1. CaHf(PO4)2 (P-3m1): r2SCAN cohesive energy including spin-orbit coupling 6.14 eV/atom
2. Zn2SnO4 (P4122), (110) surface: r2SCAN+rVV10 surface energy 1.42 J/m²
3. rubidium indium phosphide (Rb2InP) (Amm2): HSE06 calculated direct band gap 0.74 eV, calculated Eg^SOC 0.69 eV
4. yttrium palladium zinc germanide (Y2Pd3ZnGe4) (P-4m2): r2SCAN B0 115 GPa
5. BaSr2Ti3O9 (P-3m1), +2.4% uniaxial strain along [11-20], other dimensions held: PBEsol (remark: doubtful: the result may have an error that comes from the set-up or the analysis) electron band mass 0.56 m_e
6. yttrium rhodium phosphide (Y3Rh7P4) (C2/m): r2SCAN calculated band gap 0.00 eV
7. Cd2STe (Pmc21): r2SCAN B0 49 GPa
8. tetragonal WSi2 (I4/mmm): r2SCAN Im ε_inter at ħω = 3 eV 25, Im ε_inter at ħω = 5 eV 24
9. scandium gallium fluoride (Sc2GaF9) (P-3m1), holes in the valence band: r2SCAN+SOC S at carrier concentration 1e+18 cm⁻³ and T = 900 K 898 μV/K, S at carrier concentration 1e+19 cm⁻³ and T = 900 K 700 μV/K, S at carrier concentration 1e+20 cm⁻³ and T = 900 K 502 μV/K, S at carrier concentration 1e+21 cm⁻³ and T = 900 K 303 μV/K
10. CdGaAsS (R3m), Cd monovacancy (V_Cd): r2SCAN with HSE06 band edges (remark: further charges may be stable) zero-phonon energy for electron capture at a centre of charge -1 0.53 eV, reorganization energy for electron capture by the q = -1 defect 0.65 eV, mean phonon energy Eph for capture of an electron by the -1 charge state 20 meV, lower-bound estimate of the Huang–Rhys parameter S for electron trapping in charge state -1 32.2, classical activation energy for non-radiative electron capture by a centre of charge -1 0.01 eV
11. RbK2PaS4 (P2/m): r2SCAN r2SCAN Eg w/o SOC 1.76 eV
12. tungsten dinitride (WN2) (Fd-3m): r2SCAN ΔHf -0.30 eV/atom
13. PtBr2F2 (Cmmm): HSE06 calculated band gap 1.44 eV
14. intermetallic FeRhPt2 (P4/mmm): r2SCAN cell volume per atom 14.3 A^3/atom
15. lithium cadmium indium selenide (LiCdInSe3) (Cm), -1.2% isotropic strain within the (001) plane: PBEsol E_strained − E_unstrained 1.250 meV/atom, mean in-plane stress σ∥ (positive = tensile) -0.632 GPa
16. barium nickel palladium antimonide (Ba2NiPd3Sb4) (P-4m2): r2SCAN absorption cross section per unit volume of a small sphere in water from 400 to 700 nm 25 μm²/μm³, absorption cross section per unit volume of a small sphere in water from 700 to 1350 nm 8.6 μm²/μm³
17. BaCdAs2O7 (P-1): r2SCAN elastic modulus c11 144 GPa, elastic modulus c12 41.2 GPa, elastic modulus c13 51.0 GPa, elastic modulus c22 116 GPa, elastic modulus c23 33.0 GPa, elastic modulus c33 97.7 GPa
18. AsSeI (P21/c): r2SCAN+rVV10 Vzz at the I nucleus 60.6 ×10²¹ V/m², asymmetry parameter η of the I EFG tensor 0.13, magnitude of e²qQ/h at the I site 1008 MHz, highest pure quadrupole resonance frequency of iodine 301 MHz
19. zinc beryllium oxide (Zn3BeO4) (Pmn21), O interstitial (O_i): r2SCAN with HSE06 band edges (remark: further charges may be stable) zero-phonon energy for electron capture at a centre of charge +1 2.55 eV, mean phonon energy Eph for capture of an electron by the +1 charge state 93 meV, emission peak energy for radiative electron capture in charge state +1 1.97 eV, photoluminescence linewidth at 300 K for recombination of a conduction-band electron with the defect in charge state +1 0.56 eV
20. cesium yttrium beryllium telluride (CsYBeTe3) (Cmcm): HSE06 calculated band gap 1.99 eV
21. Sc5PTe5 (C2/m): HSE06 calculated Eg^SOC 0.00 eV
22. AgCuIn2Te2Se2 (C2): r2SCAN+rVV10 (remark: without LO-TO splitting) highest-frequency Γ mode without LO–TO splitting 197 1/cm
23. beryllium nickel hafnium sulfide (BeNiHfS4) (Pnma), spin-unpolarized: r2SCAN+rVV10 ρ 5.23 g/cm^3, cohesive energy 5.06 eV/atom, Fermi-level density of states 0.288 per eV per atom
24. K2AgMg4Ga4NOF24 (Pm), start: HSE06: derived from G0W0 from HSE06 one-shot GW bandgap correction ΔEg on top of HSE06 3.68 eV
25. SrYCuTe2S (Cmcm): HSE06+SOC intrinsic conductivity per unit relaxation time (σ/τ) at T = 600 K 0.00013 ×10¹⁸ per Ω m s, intrinsic conductivity per unit relaxation time (σ/τ) at T = 900 K 0.0074 ×10¹⁸ per Ω m s
26. AgIn2AsTe2 (I-4m2): the study of doping limits (r2SCAN+rVV10, against HSE06's band edges) n-type pinning energy below the CBM -0.112 eV, p-type doping limit above the VBM 0.03 eV
27. silicon phosphide (SiP) (C2/m), [010] axis strained uniaxially by +1.5%: r2SCAN+D3(BJ) E_strained − E_unstrained 2.258 meV/atom, σ (uniaxial, tension positive) 2.343 GPa
28. strontium calcium antimonide (Sr2Ca3Sb4) (P21/c), holes in the valence band: HSE06+SOC S at carrier concentration 1e+18 cm⁻³ and T = 600 K 33 μV/K, S at carrier concentration 1e+19 cm⁻³ and T = 600 K 376 μV/K, S at carrier concentration 1e+20 cm⁻³ and T = 600 K 236 μV/K, S at carrier concentration 1e+21 cm⁻³ and T = 600 K 88 μV/K
29. intermetallic ZrTi4Co (P4/mmm): PBEsol+DMFT highest long-lived on-site d-electron moment in the paramagnetic (PM) phase 0.309 Bohr magnetons, highest instantaneous on-site magnetic moment of the d electrons 1.669 Bohr magnetons, m*/m_band 1.254
30. CsKSiSeS2 (C2/m): r2SCAN+rVV10 Cs a-axis RMS displacement at 298 K 0.168 angstrom, square root of the b-axis mean-square displacement of Cs at 298 K 0.155 angstrom, root-mean-square displacement of cesium along the c axis at 298 K 0.172 angstrom, K a-axis RMS displacement at 298 K 0.160 angstrom, square root of the b-axis mean-square displacement of K at 298 K 0.205 angstrom, root-mean-square displacement of potassium along the c axis at 298 K 0.178 angstrom
31. calcium manganate (CaMnO3) (Pnma), (1 0 0) surface plane: r2SCAN+U+rVV10 surface energy 1.62 J/m²
32. zinc-blende BeSe (F-43m): HSE06 net spin moment 0.00 μB per atom